DFT results

Compound & Symmetry & Method & Remark & Result & measured \\
\hline
CaVSi$_{2}$O$_{6}$ & C2/c, No. 15 & r²SCAN+U & - & largest site-resolved magnetic moment 2.23 μB; saturation magnetization 0.00 T; magnetic energy difference ΔE = E$_{other}$ − E$_{FM}$ (lowest-energy other order) -71 meV per magnetic atom & - \\
HfV$_{2}$O$_{5}$ & Cmc2$_{1}$, No. 36 & r²SCAN+U & - & largest site-resolved magnetic moment 1.51 μB; saturation magnetization 0.00 T; magnetic energy difference ΔE = E$_{other}$ − E$_{FM}$ (lowest-energy other order) -4 meV per magnetic atom & - \\
NiPd$_{2}$Pt$_{2}$ & P4/mmm, No. 123 & r2SCAN & - & largest site-resolved magnetic moment 1.06 μB; saturation magnetization 0.41 T; Fermi-level spin polarization magnitude 60 %; magnetic energy difference ΔE = E$_{other}$ − E$_{FM}$ (lowest-energy other order) 44 meV per magnetic atom & - \\
Mg2CrIr5B2 & P4/mbm & r2SCAN & - & largest site-resolved magnetic moment 2.46 μB; saturation magnetization 0.00 T; Fermi-level spin polarization magnitude 0.00 %; magnetic energy difference ΔE = E$_{other}$ − E$_{FM}$ (lowest-energy other order) -85 meV per magnetic atom & - \\
HoTi$_{3}$Sn & Pmma, No. 51 & r2SCAN & 4f moments left out; the magnetic order is undecided & largest site-resolved magnetic moment 0.44 μB; saturation magnetization 0.04 T; Fermi-level spin polarization magnitude 1 % & - \\
Y$_{8}$Ge$_{5}$Sb & I-4, No. 82 & r²SCAN+rVV10 & the magnetic order is undecided & largest site-resolved magnetic moment 0.05 μB; saturation magnetization 0.02 T; Fermi-level spin polarization magnitude 37 % & - \\
Mn$_{2}$CoIr$_{6}$Ga$_{2}$Ge & Immm, No. 71 & r2SCAN & - & largest site-resolved magnetic moment 3.73 μB; saturation magnetization 0.79 T; Fermi-level spin polarization magnitude 79 %; magnetic energy difference ΔE = E$_{other}$ − E$_{FM}$ (lowest-energy other order) 54 meV per magnetic atom & - \\
VRu$_{3}$Si$_{2}$ & Cmcm, No. 63 & r2SCAN & the magnetic order is undecided & largest site-resolved magnetic moment 0.98 μB; saturation magnetization 0.00 T; Fermi-level spin polarization magnitude 0.00 %; magnetic energy difference ΔE = E$_{other}$ − E$_{FM}$ (lowest-energy other order) 0.0 meV per magnetic atom & - \\
Ba$_{3}$BiN$_{6}$ & Pm-3, No. 200 & r2SCAN & - & largest site-resolved magnetic moment 0.11 μB; saturation magnetization 0.00 T; Fermi-level spin polarization magnitude 0.00 % & - \\
CoGa2O5 & P-1 & r²SCAN+U & - & largest site-resolved magnetic moment 0.58 μB; saturation magnetization 0.00 T & - \\
Cr2Si5O12 & P-1 & r²SCAN+U & - & largest site-resolved magnetic moment 2.93 μB; saturation magnetization 0.00 T; magnetic energy difference ΔE = E$_{other}$ − E$_{FM}$ (lowest-energy other order) -322.7 meV per magnetic atom & - \\
MnGa & I4$_{1}$/amd, No. 141 & PBEsol & - & largest site-resolved magnetic moment 2.78 μB; saturation magnetization 1.23 T; Fermi-level spin polarization magnitude 17 %; magnetic energy difference ΔE = E$_{other}$ − E$_{FM}$ (lowest-energy other order) 29 meV per magnetic atom & MnGa (L1_0, P4/mmm): saturation magnetisation = 0.78 T \\
VCo$_{2}$Ru & Cmcm, No. 63 & r2SCAN & - & largest site-resolved magnetic moment 1.30 μB; saturation magnetization 0.00 T; Fermi-level spin polarization magnitude 0.00 % & - \\
V$_{2}$Ga$_{5}$ & P4/mbm, No. 127 & r²SCAN+rVV10 & - & largest site-resolved magnetic moment 1.70 μB; saturation magnetization 0.00 T; Fermi-level spin polarization magnitude 0.00 %; magnetic energy difference ΔE = E$_{other}$ − E$_{FM}$ (lowest-energy other order) -113 meV per magnetic atom & - \\
Mn$_{3}$ZrS$_{5}$ & C2/m, No. 12 & r²SCAN+rVV10 & - & largest site-resolved magnetic moment 4.24 μB; saturation magnetization 0.00 T; magnetic energy difference ΔE = E$_{other}$ − E$_{FM}$ (lowest-energy other order) -78 meV per magnetic atom & - \\
BaSr11Fe8O24 & C2/m & r²SCAN+U & - & largest site-resolved magnetic moment 3.73 μB; saturation magnetization 0.00 T; magnetic energy difference ΔE = E$_{other}$ − E$_{FM}$ (lowest-energy other order) -198 meV per magnetic atom & - \\
MnRuO$_{3}$(SO$_{4}$) & P-1, No. 2 & HSE06+D3 & - & largest site-resolved magnetic moment 4.14 μB; saturation magnetization 0.00 T & - \\
La$_{2}$EuO$_{3}$ & P-3m1, No. 164 & r²SCAN+rVV10 & the magnetic order is undecided & largest site-resolved magnetic moment 6.60 μB; saturation magnetization 0.82 T; Fermi-level spin polarization magnitude 9 %; magnetic energy difference ΔE = E$_{other}$ − E$_{FM}$ (lowest-energy other order) 2 meV per magnetic atom & - \\
CaY$_{2}$O & R-3m, No. 166 & r2SCAN & - & largest site-resolved magnetic moment 0.13 μB; saturation magnetization 0.00 T; Fermi-level spin polarization magnitude 0.00 %; magnetic energy difference ΔE = E$_{other}$ − E$_{FM}$ (lowest-energy other order) -62 meV per magnetic atom & - \\
VCrGe$_{2}$ & P2$_{1}$, No. 4 & r2SCAN & - & largest site-resolved magnetic moment 2.81 μB; saturation magnetization 0.00 T; Fermi-level spin polarization magnitude 0.00 % & - \\
NiMn$_{5}$O$_{12}$ & Cmmm, No. 65 & r²SCAN+U & - & largest site-resolved magnetic moment 2.52 μB; saturation magnetization 0.00 T; magnetic energy difference ΔE = E$_{other}$ − E$_{FM}$ (lowest-energy other order) -27 meV per magnetic atom & - \\
MnNi$_{3}$Sn$_{2}$ & P-3m1, No. 164 & r2SCAN & - & largest site-resolved magnetic moment 3.89 μB; saturation magnetization 0.00 T; Fermi-level spin polarization magnitude 0.00 %; magnetic energy difference ΔE = E$_{other}$ − E$_{FM}$ (lowest-energy other order) -44 meV per magnetic atom & - \\
Pa2CoAl3 & P63/mmc & r2SCAN & - & largest site-resolved magnetic moment 1.14 μB; saturation magnetization 0.00 T; Fermi-level spin polarization magnitude 46 %; magnetic energy difference ΔE = E$_{other}$ − E$_{FM}$ (lowest-energy other order) 11 meV per magnetic atom & - \\
LuMnSn2 & Pbam & r2SCAN & the magnetic order is undecided & largest site-resolved magnetic moment 3.76 μB; saturation magnetization 0.00 T; Fermi-level spin polarization magnitude 0.00 %; magnetic energy difference ΔE = E$_{other}$ − E$_{FM}$ (lowest-energy other order) -2 meV per magnetic atom & - \\
NbCrCo$_{2}$ & P4/mmm, No. 123 & r2SCAN & - & largest site-resolved magnetic moment 2.64 μB; saturation magnetization 1.11 T; Fermi-level spin polarization magnitude 73 %; magnetic energy difference ΔE = E$_{other}$ − E$_{FM}$ (lowest-energy other order) 77 meV per magnetic atom & - \\
YTh$_{2}$N$_{2}$ & P-3m1, No. 164 & r2SCAN & - & largest site-resolved magnetic moment 0.11 μB; saturation magnetization 0.11 T; Fermi-level spin polarization magnitude 11 % & - \\
PuTa$_{2}$Ru$_{3}$ & P4/mmm, No. 123 & r2SCAN & - & largest site-resolved magnetic moment 4.87 μB; saturation magnetization 0.00 T; Fermi-level spin polarization magnitude 0.00 %; magnetic energy difference ΔE = E$_{other}$ − E$_{FM}$ (lowest-energy other order) -21 meV per magnetic atom & - \\
L12 Pd3Au & Pm-3m & r2SCAN & the magnetic order is undecided & largest site-resolved magnetic moment 0.25 μB; saturation magnetization 0.14 T; Fermi-level spin polarization magnitude 34 %; magnetic energy difference ΔE = E$_{other}$ − E$_{FM}$ (lowest-energy other order) 3 meV per magnetic atom & - \\
Gd$_{4}$Cr$_{4}$SiO$_{20}$ & I4$_{1}$/a, No. 88 & r2SCAN & the magnetic order is undecided & largest site-resolved magnetic moment 6.88 μB; saturation magnetization 0.00 T; magnetic energy difference ΔE = E$_{other}$ − E$_{FM}$ (lowest-energy other order) -1 meV per magnetic atom & - \\
TaCoNi$_{2}$ & Amm2, No. 38 & r2SCAN & - & largest site-resolved magnetic moment 0.67 μB; saturation magnetization 0.00 T; Fermi-level spin polarization magnitude 0.00 %; magnetic energy difference ΔE = E$_{other}$ − E$_{FM}$ (lowest-energy other order) -7 meV per magnetic atom & - \\
MgNb3Fe8 & P3m1 & r2SCAN & the magnetic order is undecided & largest site-resolved magnetic moment 2.56 μB; saturation magnetization 1.13 T; Fermi-level spin polarization magnitude 30 % & - \\
NiScAlS4 & Imma & r²SCAN+rVV10 & - & largest site-resolved magnetic moment 1.44 μB; saturation magnetization 0.00 T; magnetic energy difference ΔE = E$_{other}$ − E$_{FM}$ (lowest-energy other order) -33 meV per magnetic atom & - \\